First-principles data

## Al3PtO6H2 (P-3m1, trigonal)
r2SCAN, from the optical spectrum results
plasma energy of the free electrons: 3.05 eV

## C5H8F4N2O (C2/c, monoclinic)
HSE06+BSE results
binding energy of the lowest direct exciton: 3.218 eV
refractive index at 589 nm with excitons: 1.615

## Ga4Ag5Mg2 (P-1, triclinic)
DFT-r2SCAN results
electrons per atom (filled shells, Ag 4d): 9.8
band centre from the Fermi level (filled shells, Ag 4d): -5.35 eV
electrons per atom (filled shells, Ga 4s): 1.3
band centre from the Fermi level (filled shells, Ga 4s): -6.63 eV
electrons per atom (filled shells, Ga 4p): 2.7
band centre from the Fermi level (filled shells, Ga 4p): -3.56 eV

## stannite Cu2ZnSiS4 (I-42m)
DFT-HSE06 results
calculated band gap: 2.59 eV
measured: Cu2ZnSiS4 (α, orthorhombic): band gap = 3.04 eV

## Ag3P2O8 (P1, triclinic)
DFT-r2SCAN results
nearest neighbours (P–O): 1.49 Å
nearest neighbours (Ag–O): 2.10 Å

## CuNi2Co (P4/mmm, tetragonal)
DFT-r2SCAN results
field gradient Vzz (Co): 0.54 ×10²¹ V/m²
field gradient's asymmetry (Co): 0.00
quadrupole coupling size (Co): 5.48 MHz
highest NQR line (Co): 1.17 MHz
field gradient Vzz (Ni): 0.18 ×10²¹ V/m²
field gradient's asymmetry (Ni): 0.00

## delta-Er2S3 (P21/m)
DFT-r2SCAN results
remark: 4f levels left out
gap slope with pressure: -39.8 meV/GPa
calculated gap slope with log volume: 2.99 eV
calculated least direct gap slope with log volume: 2.99 eV
hydrostatic bulk modulus: 75.1 GPa

## RbRu2(P2O7)2 (P-1)
DFT-r2SCAN results
largest spin moment within a sphere: 1.03 μB

## RhAcPO (P4/nmm, tetragonal)
DFT-r2SCAN results
colour CIELAB (L*): 67
colour CIELAB (a*): -8
colour CIELAB (b*): 7
colour CIELAB (C*): 11

## Ag2Se (P2_12_12_1, orthorhombic)
r2SCAN+rVV10 results
bulk modulus: 73 GPa

## Li3BN2 (P42/mnm)
DFT-r2SCAN results
density: 1.78 g/cm³
energy above competing phases: -200 meV/atom
cohesive energy: 4.37 eV/atom
measured: Li3BN2 (α, tetragonal, P42212): density = 1.747 g/cm³ (calculated from X-ray cell)

## LaPdAl3 (I4mm)
DFT-r2SCAN results
energy of formation: -0.75 eV/atom

## Ga2Zn2Au7 (Imm2, orthorhombic)
DFT-r2SCAN results
resistivity times mean free path along worst axis: 15.7 ×10⁻¹⁶ Ω m²

## NiPd6Tl (P4/mmm), double counting: fixed, bands: r2scan, kelvin: 600
r2SCAN+DMFT at 600 K with a fixed double counting, paramagnetic results
paramagnet's gap by DMFT: 0.0 eV
mass enhancement by DMFT: 1.38
electronic heat capacity coefficient γ by DMFT, per formula unit: 27.3 mJ/(mol K²)
paramagnet's largest lasting local moment along one axis by DMFT: 0.64 μB
largest instantaneous local moment along one axis by DMFT: 1.04 μB

## non-crystalline SiAsTe (atomic ratio Si:As:Te = 14:35:51)
r2SCAN+rVV10 results
remark: a learned potential made the glass
density: 4.859 g/cm³
Young's modulus: 18.930 GPa
mean coordination: 2.653
mean bond length: 2.568 Å
formation energy: 0.072 eV/atom

## HfTiCN (Pmm2, orthorhombic)
DFT-r2SCAN results
density of states within about 0.2 eV of the Fermi level: 0.569 states/eV per atom
mean Fermi velocity: 2.892 10⁵ m/s
Drude plasma energy (mean over directions): 3.553 eV
resistivity times mean free path, ρλ (mean over directions): 13.83 10⁻¹⁶ Ω m²

## SnBeN2 (Pna2_1, orthorhombic)
DFT-r2SCAN results
refractive indices for light polarised (along a): 2.428
refractive indices for light polarised (along b): 2.450
refractive indices for light polarised (along c): 2.498

## CrMn2Li3O6 (C2/m, monoclinic)
r2SCAN+U results
mean electron mass: 3.70 m_e

## AlCuSe2 (P4_2/m, tetragonal), +2.25% biaxial strain in the (001) plane
WC results
energy relative to the unstrained cell: 1.758 meV/atom
mean in-plane stress, positive in tension: 0.515 GPa

## LiCu3O2 (Ibam)
r2SCAN shifted to the HSE06 gap results
refractive index at long wavelengths: 2.57
electronic permittivity: 6.63
refractive index at 589 nm: 2.89
birefringence at long wavelengths: 0.159
birefringence at 589 nm: 0.320
onset of direct absorption at 1 per μm: 2.20 eV

## AlLaSrGeO6 (P4/nmm, tetragonal)
DFT-r2SCAN results
bulk modulus: 200 GPa

## (001)-oriented tetragonal double perovskite GaSr2SbO6 surface
DFT-r2SCAN results
surface energy: 1.33 J/m2

## Al2RbBr8 (C2/m, monoclinic)
r2SCAN+rVV10 results
volume: 33.8 Å³/atom

## a-ZrO2 with an AlMo metal gate
DFT-r2SCAN results
remark: a learned potential made the glass
work function of the parted electrode: 4.16 eV
unrelaxed work of separation: 2.47 J/m²